Calculations on triclinic C₂₀H₁₈Br₂O₄ (space group P1̄) with r²SCAN+rVV10 yield a me* at 3° from [11̄1] of 0.63 m₀, a conduction-band effective mass at 16° to the b direction of 2.8 m₀ and an electron eff. mass (21° off the (100) normal) of 3.6 m₀.
Calculations on YAgTeSe (space group P21) with r²SCAN+rVV10 yield a me* at 4° from [101̄] of 0.50 m₀, an electron eff. mass (28° off the (100) normal) of 0.64 m₀ and a me* along b of 0.65 m₀.
With r²SCAN+U, we obtain for Sr3NbV2O9 (space group P2) a me* along b of 7.4 m₀ and a me* at 11° from [101] of 9.8 m₀.
Calculations on triclinic C₈H₇BaNO₅ (space group P1̄) with r²SCAN+rVV10 yield a conduction-band effective mass at 18° to the b direction of 1.8 m₀, an electron effective mass along a direction 11° from [001] of 2.0 m₀ and an electron eff. mass (18° off the (100) normal) of 17 m₀.
With r2SCAN, we obtain for monoclinic zinc tin oxide (ZnSnO₂) (space group C2/m) an electron effective mass along a direction 16° from [001] of 0.42 m₀ and a me* perpendicular to that axis of 0.70 m₀.
Calculations on monoclinic mercury vanadium chloride (HgV₂Cl₄) (space group C2/m) with r²SCAN+U+rVV10 yield a me* along b of 2.3 m₀, an electron effective mass along a direction 5° from [100] of 6.9 m₀ and an electron mass 5° off the ab-plane normal of 13 m₀.
With r2SCAN, we obtain for tetragonal scandium tantalum niobium oxide (ScTaNbO₆) (space group P4₂nm) an in-plane (ab) electron effective mass of 3.2 m₀ and an electron effective mass along [001] of 1.4 m₀.
Calculations on orthorhombic actinium iron nitride (Ac₂FeN₃) (space group Immm) with r2SCAN yield a me* along a of 0.28 m₀, an electron effective mass along [001] of 0.52 m₀ and a me* along b of 2.1 m₀.
Calculations on rhombohedral radium cobalt rhenium oxide (Ra₄CoRe₂O₁₂) (space group R3̄m) with r²SCAN+U yield an in-plane (ab) electron effective mass of 1.8 m₀ and an electron effective mass along [001] of 8.2 m₀.
Calculations on C15H15F3O (space group P21) with r²SCAN+rVV10 yield a me* along b of 1.0 m₀.
Calculations on hexagonal samarium(III) oxide (space group P3̄m1) with r2SCAN yield an in-plane (ab) electron effective mass of 0.74 m₀ and an electron effective mass along [001] of 0.99 m₀.
Calculations on orthorhombic gadolinium yttrium oxide (Gd₃YO₆) (space group Cmc2₁) with r2SCAN yield an electron effective mass along [001] of 3.0 m₀, a me* along a of 4.2 m₀ and a me* along b of 6.1 m₀.
Calculations on orthorhombic cesium lithium praseodymium sulfide (CsLiPr₂S₄) (space group Cmcm) with r²SCAN+rVV10 yield a me* along a of 0.30 m₀, a me* along b of 0.85 m₀ and an electron effective mass along [001] of 1.7 m₀.
With r²SCAN+U, we obtain for orthorhombic gold vanadium oxide (AuV₂O₆) (space group Ibam) an electron effective mass along [001] of 3.2 m₀, a me* along b of 6.4 m₀ and a me* along a of 21 m₀.
Calculations on tetragonal BaPb₃Br₄F₄ (space group P4mm) with r2SCAN yield an in-plane (ab) electron effective mass of 0.53 m₀ and an electron effective mass along [001] of 0.61 m₀.
Calculations on tetragonal Ba₂AgCuTe₂F₂ (space group P4̄m2) with r2SCAN yield an in-plane (ab) electron effective mass of 0.27 m₀ and an electron effective mass along [001] of 1.1 m₀.
Calculations on monoclinic sodium lanthanum yttrium telluride (Na₃LaY₂Te₆) (space group C2/m) with r²SCAN+rVV10 yield a me* along a of 0.46 m₀, a me* along b of 0.46 m₀ and a conduction-band effective mass normal to the (001) plane of 0.61 m₀.
Calculations on orthorhombic C₂O₂Cl₂ (space group Pbca) with r²SCAN+rVV10 yield a me* along a of 2.5 m₀, a me* along b of 7.0 m₀ and an electron effective mass along [001] of 7.0 m₀.
With r²SCAN+rVV10, we obtain for monoclinic RhICl₂ (space group C2/m) an electron mass 3° off the ab-plane normal of 1.3 m₀, an electron effective mass along a direction 3° from [100] of 1.8 m₀ and a me* along b of 2.8 m₀.
With r2SCAN, we obtain for SrCaGe2O6 (space group C2/c) an electron effective mass along a direction 19° from [001] of 0.40 m₀, a me* along b of 0.48 m₀ and an electron eff. mass (19° off the (100) normal) of 0.49 m₀.
Calculations on monoclinic Co₃Ti₃Te₂O₁₆ (space group Cm) with r²SCAN+U yield a me* along b of 1.5 m₀ and an electron effective mass perpendicular to the bc plane of 5.8 m₀.
When ZnO (P63mc) is measured, the electron mass is 0.28 m_e (single crystal, in the basal plane, bare mass, magnetic field parallel to c, cyclotron resonance). When ZnO (wurtzite, P63mc) is measured, the electron mass is 0.28 m_e (along c, 300 K). Calculations on tetragonal zinc(II) oxide (space group I4/m) with r2SCAN yield an in-plane (ab) electron effective mass of 0.27 m₀ and an electron effective mass along [001] of 0.28 m₀.
With r2SCAN, we obtain for triclinic sodium iron hafnium sulfide (NaFeHfS₃) (space group P1̄) a me* along a of 0.49 m₀, a me* along b of 1.1 m₀ and a conduction-band effective mass normal to the (001) plane of 35 m₀.
Calculations on monoclinic rubidium zinc oxide (Rb₂ZnO₂) (space group P2₁/c) with r2SCAN yield an electron effective mass along a direction 6° from [100] of 0.39 m₀ and a me* perpendicular to that axis of 0.43 m₀.
With r²SCAN+rVV10, we obtain for tetragonal cesium rubidium calcium antimonide (CsRbCa₂Sb₂) (space group P4mm) an in-plane (ab) electron effective mass of 1.1 m₀ and an electron effective mass along [001] of 0.42 m₀.
With r2SCAN, we obtain for SrB2S4 (space group Cccm) an electron effective mass along [001] of 0.53 m₀, a me* along b of 0.59 m₀ and a me* along a of 0.79 m₀.
Calculations on rhombohedral barium zinc chromium oxide (BaZnCr₂O₈) (space group R3̄) with r2SCAN yield an in-plane (ab) electron effective mass of 4.3 m₀ and an electron effective mass along [001] of 40 m₀.
Calculations on CaNpZrO6 (space group P-31c) with r2SCAN yield an in-plane (ab) electron effective mass of 21 m₀.
Calculations on monoclinic magnesium cadmium telluride (MgCdTe₂) (space group Pm) with r²SCAN+rVV10 yield a me* along b of 0.13 m₀, an electron effective mass along [001] of 0.14 m₀ and an electron effective mass perpendicular to the bc plane of 0.25 m₀.
With r2SCAN, we obtain for trigonal yttrium copper selenide (YCuSe₂) (space group P3m1) an in-plane (ab) electron effective mass of 0.57 m₀ and an electron effective mass along [001] of 2.4 m₀.
With r2SCAN, we obtain for trigonal PdTiTeO₆ (space group P3̄1c) an in-plane (ab) electron effective mass of 7.4 m₀ and an electron effective mass along [001] of 24 m₀.
With r2SCAN, we obtain for trigonal radium magnesium tantalum oxide (Ra₃MgTa₂O₉) (space group P3̄m1) an in-plane (ab) electron effective mass of 0.90 m₀ and an electron effective mass along [001] of 1.5 m₀.